DFT results

Crystal  Symmetry  System  Method  Remark  Result
Mg-Au-Zn compound MgAu₆Zn₁₂  No. 148  -  r2SCAN  -  ε_2 at 0.5 eV excluding the intraband (Drude) term 66; ε_2 at 0.75 eV excluding the intraband (Drude) term 55; ε_2 at 1 eV excluding the intraband (Drude) term 45; ε_2 at 1.25 eV excluding the intraband (Drude) term 51; ε_2 at 1.5 eV excluding the intraband (Drude) term 47; ε_2 at 2 eV excluding the intraband (Drude) term 31
TaP₄S₆Cl₅  No. 2  -  r2SCAN+rVV10  -  formation energy -0.8 eV atom⁻¹
La3Se2S  Immm  -  r2SCAN+rVV10  -  ε_1 at 633 nm -1.9; imaginary part of the relative permittivity at 633 nm 2.2
CoSi₃P₃  No. 4  -  r2SCAN with spin–orbit coupling  The undoped crystal's own electrons and holes change the coefficient by 10 μV/K or more up to 10¹⁸ per cm³ at 900 K, and the second set's often at heavier doping and lower temperature too. Those values hang on the gap, and on giving electrons and holes the same relaxation time. r2SCAN usually makes a gap too narrow  intrinsic conductivity per unit relaxation time (σ/τ) at T = 900 K 0.0023 ×10¹⁸ per Ω m s
CrCuP₂Se₆  No. 5  -  r2SCAN+rVV10  -  hole effective mass along a direction 6° from [101] 0.89 m_e; effective mass of holes in the b direction 0.99 m_e; hole effective mass along a direction 13° from [101̄] 2.7 m_e
strontium gallium nitride Sr₆GaN₅  No. 193  electron transport  r2SCAN with spin–orbit coupling  The undoped crystal's own electrons and holes change the coefficient by 10 μV/K or more up to 10¹⁸ per cm³ at 600 K and up to 10¹⁹ at 900 K, and the second set's often at heavier doping and lower temperature too. Those values hang on the gap, and on giving electrons and holes the same relaxation time. r2SCAN usually makes a gap too narrow. HSE06 gives these bands a gap of 1.17 eV  900 K Seebeck coefficient when doped to 1e+18 carriers per cubic centimeter -308 μV K⁻¹; 900 K Seebeck coefficient when doped to 1e+19 carriers per cubic centimeter -281 μV K⁻¹; 900 K Seebeck coefficient when doped to 1e+20 carriers per cubic centimeter -136 μV K⁻¹
Heusler SnMnRh₂  -  -  r2SCAN  -  unscreened Drude plasma energy 4.86 eV; ħω of the lowest plasmon 6.14 eV; total solar absorptance of an opaque surface 49 %; visible transmittance T_vis at a film thickness of 10 nm 31 %; average interband dielectric loss factor ε″ over the 800–2500 nm band 19
La6Se5S  C2/m  -  r2SCAN+rVV10  -  calculated bandgap energy 0.0 eV
Fe(BF4)F  C2/c  (110) surface, ending in F over BF  r2SCAN+U  -  calculated band gap at the surface 3.69 eV
cesium holmium cadmium telluride CsHoCdTe₃  No. 63  for T = 300 K  r2SCAN+rVV10  -  median free path of the heat carriers 16 nm; thermal-conductivity-weighted median phonon group velocity 1.3 km/s; median phonon scattering time for heat-carrying modes 12 ps
CrRb₂Cl₄F₂  No. 69  -  r2SCAN+U+rVV10  -  magnetization M 0.0 Bohr magnetons per atom
Th3OsTe2  C2/m  (10-1) surface  r2SCAN+rVV10  -  specific surface energy 1.0 J/m²
sodium molybdenum bromide Na₆MoBr₁₂  No. 148  -  HSE06  -  calculated bandgap energy 1.3 eV
Ti3Sn2O8  R32  -  r2SCAN  -  average volume per atom 16 Å³ per atom
Ba-Zn-Ga compound BaZnGa₃  No. 107  -  r2SCAN  metallic, and in good metals electrons carry most of the heat  Pugh ratio (K/G) 1.66; speed of longitudinal sound waves 3.93 km/s; transverse sound velocity 2.27 km/s; mean sound speed 2.52 km/s; Debye temperature θ_D 268 K; minimum lattice contribution to the thermal conductivity 0.60 W m⁻¹ K⁻¹
ordered Rb₃As₀.₅P₀.₅  No. 187  -  r2SCAN+rVV10  -  hull distance 2 meV/atom; E_coh per atom 1.81 eV atom⁻¹; theoretical density 3.17 g/cm³
B2AsP  I-42d  -  r2SCAN  -  formation energy -0.3 eV atom⁻¹
HgRhF6  R-3  -  r2SCAN  -  electron DOS effective mass 12 m_e; CB effective density of states at 300 K 1e+21 cm^-3; energy separation to the next conduction band of the same spin 1.59 eV; hole effective mass m_h* 11 m_e; m_h* (DOS) 16 m_e; effective density of states for holes at T = 300 K 1.7e+21 cm^-3
niobium tungsten molybdenum carbide NbW₄MoC₆  No. 187  -  rMS-RPBEl  doubtful: it includes the strain energy of another functional's geometry  formation energy -0.1 eV atom⁻¹
InTi₂N MAX phase  -  -  SevenNet-0 (machine-learned potential)  -  formation energy -1.2 eV atom⁻¹
Mg4Nb2O9  P-3c1  W on Nb's site  HSE06  -  E(+/0) - E_VBM 4.08 eV; E_CBM - E(+/0) 1.19 eV; E(0/-) - E_VBM 4.44 eV; E_CBM - E(0/-) 0.83 eV
Ca-Mg-Ag compound Ca₂Mg₅Ag₅  No. 47  -  r2SCAN  -  plasma frequency 5.83 eV; rms Fermi velocity ⟨v_F²⟩^(1/2) 7.79 ×10⁵ m/s; resistivity–mean free path product (ρλ) 12.3 ×10⁻¹⁶ Ω m²; lowest plasma frequency ω_p 5.09 eV; largest intraband plasma frequency 6.96 eV; product of bulk resistivity and mean free path (ρ_0λ) along the optimal axis 9.13 ×10⁻¹⁶ Ω m²
Sr3MnTi2O9  P-3m1  at 600 K  r2SCAN+U  -  third- to second-order force ratio F_3/F_2 in percent at classical thermal displacements 18; four-phonon scattering as a percentage of all scattering of heat-carrying phonons 23; Wigner coherence term as a percentage of total κ_L 32
Eu₃SbO₆  No. 148  -  r2SCAN  -  average volume per atom 16 Å³ per atom
Rb-Pt compound RbPt₃  No. 59  -  r2SCAN  -  spectral width of the indefinite-permittivity range 2.64 eV; average interband dielectric loss factor ε″ over the 800–2500 nm band 37
silver zinc indium sulfide Ag₂ZnIn₂S₅  No. 8  tin at the indium position, at (0.6, 0, 0.61), Wyckoff 2a  r2SCAN with HSE06 band edges  further charges may be stable  no. of unpaired electrons for defect charge +1 0.00; no. of unpaired electrons for defect charge 0 1
SnGe₂SSe₅  No. 8  (001) plane strained biaxially by +1.6%  PET-OMat-S+D3(BJ) (machine-learned potential)  -  elastic strain energy 4.479 meV/atom; mean biaxial stress (tension positive) 1.856 GPa
Sm₂Si₂O₇  No. 14  wavelength: 193, thickness: 2000, diameter: 50, bias: 3, gap: HSE06, bands: semilocal, electron mobility: 19  a photodiode's simulation (drift-diffusion from r2SCAN and HSE06, with an input set by hand)  with an input set by hand; for evenly absorbed light, since the calculation absorbs none  photodiode cut-off frequency 0.22 GHz; saturation photocurrent density 73.9 A/cm²
potassium bismuth tantalum oxide K₄BiTa₃O₁₂  No. 229  -  r2SCAN  -  conduction-band effective mass 0.30 m_e
Y6SeO12  R-3  at 600 K  r2SCAN  -  frequency below which phonons contribute 50% of κ_L 72 cm⁻¹; frequency below which phonons contribute 90% of κ_L 177 cm⁻¹
Ca₂O₂F₂  No. 12  -  r2SCAN  -  conduction-band effective mass at 9° from [101̄] 0.99 m_e; m_e* along b 1.1 m_e; conduction-band effective mass at 8° from [101] 7.3 m_e
MoBi₂SbO₈  No. 65  -  r2SCAN+U  -  hull distance 143 meV/atom; theoretical density 7.50 g/cm³; spin-orbit-corrected formation energy per atom -1.474 eV atom⁻¹